## 2H-AlN with a thickness of 10 µm and a doping density of 6 × 10¹⁶ cm⁻³
PBE bands corrected to HSE06 with PBE electron-phonon scattering, in energy-diffusion and device equations results
breakdown voltage: 2310 V
E_max at breakdown: 7.78 MV/cm

## 20 µm of 3C-BN, doped to 6e15 cm⁻³
VASP (PBE) results
breakdown voltage: 4960 V
electron drift velocity at breakdown: 1.60 10⁷ cm/s
hole impact-ionization threshold Eth: 6.45 eV

## 2H-AlGa3N4 drift region with a thickness of 25 µm and a doping level of 2 × 10¹⁵ cm⁻³
VASP (PBE) results
breakdown voltage: 4510 V
E_max at breakdown: 2.31 MV/cm
common logarithm of the tunnelling current at the onset of breakdown: -4.61 A/cm²
field at which the electron impact ionization coefficient reaches 10⁴ cm⁻¹: 3.73 MV/cm

## 2H-BP drift region with a thickness of 10 µm and a doping level of 2 × 10¹⁵ cm⁻³
VASP (mBJ) results
breakdown voltage: 764 V
E_max at breakdown: 0.965 MV/cm
field at which the electron impact ionization coefficient reaches 10⁴ cm⁻¹: 1.18 MV/cm
electron drift velocity at breakdown: 0.991 10⁷ cm/s